First-principles data

Q: What does PBEsol give for InAlN2 (P3m1)?
A: The unit-cell volume is 51.61 Å³ and the number of formula units Z is 1.

Task: estimate the PBEsol result for Rb4NaH5 (R-3m).
Answer: conventional cell volume (hexagonal axes) 700.9 Å³ and number of formula units Z 3

Task: estimate the PET-MAD-S 1.6 (machine-learned potential) result for γ-WO3.
Answer: cell volume 430.5 Å³ and number of formula units Z 8

Q: What does MACE-MPA-0+D3(BJ) (machine-learned potential) give for Sc4HfZrO10 (Amm2)?
A: The unit-cell volume is 436.2 Å³ and the number of formula units Z is 2.

Task: estimate the r2SCAN result for Sr2Mg5Ag5 (Pmmm).
Answer: volume of the conventional unit cell 280.9 Å³ and number of formula units Z 1

Task: estimate the WC result for zinc blende CdO.
Answer: unit cell volume (Z = 4) 130.4 Å³

Task: estimate the r2SCAN result for LuNi2Sn2 (P2_1/m).
Answer: unit cell volume 186.8 Å³ and number of formula units Z 2

Task: estimate the r2SCAN+rVV10 result for NbSnPtS6 (P3m1).
Answer: cell volume 184.9 Å³, number of formula units Z 1 and volume per atom 20.55 Å³

Q: What does r2SCANh give for Sr2BN2H (Cmcm)?
A: The volume of the unit cell (Z = 4) is 384.5 Å³.

Q: What does HSEsol give for BaSrLaHfO6 (Cm)?
A: The cell volume (Z = 2) is 314.2 Å³.

Task: estimate the vdW-DF3-opt2 result for GaGe4SCl (R3m).
Answer: cell volume (hexagonal axes) 505.7 Å³ and number of formula units Z 3

Task: estimate the r2SCAN+U result for TlCuO (C2/m).
Answer: conventional cell volume (12 atoms) 247.2 Å³ and volume per atom 20.60 Å³

Q: What does PBEsol give for Rb2PdC2 (P-3m1)?
A: The conventional cell volume (Z = 1) is 128.7 Å³.

Task: estimate the r2SCAN result for VN (P63/mmc).
Answer: cell volume (Z = 2) 33.80 Å³

Task: estimate the Stillinger-Weber (force field) result for Cd2HgZnSe4 (Ima2).
Answer: volume of the conventional unit cell 847.7 Å³, number of atoms in the cell 32 and volume per atom 26.49 Å³

Q: What does r2SCAN give for Am4Pd3Au (Pmm2)?
A: The unit cell volume is 196.6 Å³ and the number of formula units Z is 1.

Task: estimate the MACE-MPA-0 (machine-learned potential) result for ScCu2GaO4 (P-3m1).
Answer: unit-cell volume (Z = 1) 99.35 Å³ and volume per atom 12.42 Å³

Q: What does SevenNet-l3i5 (machine-learned potential) give for ZrVS8 (P422)?
A: The unit cell volume is 195.2 Å³ and the number of atoms in the cell is 10.

Q: What does r2SCAN give for Pb(OH)Cl (Pnma)?
A: The conventional cell volume (Z = 4) is 281.8 Å³.

Q: What does LDA give for Mo3Ir (Pm-3n)?
A: The volume of the unit cell is 118.7 Å³, the number of atoms in the cell is 8 and the volume per atom is 14.84 Å³.

Task: estimate the r2SCAN result for Mg3IrAg (Cmcm).
Answer: unit-cell volume 341.8 Å³, number of atoms in the cell 20 and volume per atom 17.09 Å³

Q: What does PBE+D3(BJ) give for In3Al3N4P2 (P3m1)?
A: The volume of the conventional unit cell is 183.6 Å³ and the number of atoms in the cell is 12.

Q: What does PBEsol give for NaNbS2 (P-6m2)?
A: The unit cell volume is 70.27 Å³, the number of atoms in the cell is 4 and the volume per atom is 17.57 Å³.

Task: estimate the SevenNet-0 (machine-learned potential) result for YLuO3 (P3m1).
Answer: cell volume (5 atoms) 66.59 Å³

Task: estimate the PET-MAD-S 1.6 (machine-learned potential) result for Au4NI (I-4m2).
Answer: volume of the conventional unit cell (Z = 2) 239.6 Å³ and volume per atom 19.97 Å³

Task: estimate the r2SCAN result for MgTi2O4 (Fd-3m).
Answer: conventional cell volume (56 atoms) 606.0 Å³

Task: estimate the r2SCAN result for monoclinic NiP2 (C2/c).
Answer: cell volume 175.6 Å³ and number of formula units Z 4

Task: estimate the r2SCAN result for Sr3ZnN (Pm-3m).
Answer: volume of the conventional unit cell (Z = 1) 143.4 Å³

Task: estimate the PET-OMat-S (machine-learned potential) result for BaAgP (I4_1md).
Answer: unit cell volume 319.2 Å³ and number of atoms in the cell 12

Task: estimate the r2SCAN result for EuCuTeF (P4/nmm).
Answer: volume of the unit cell (Z = 2) 161.8 Å³ and volume per atom 20.22 Å³

Q: What does PBEsol give for pyrite LiO2?
A: The volume of the unit cell (Z = 4) is 109.0 Å³ and the volume per atom is 9.083 Å³.

Task: estimate the r2SCAN result for Zn3Mo2N4 (P3m1).
Answer: cell volume 789.1 Å³ and number of atoms in the cell 72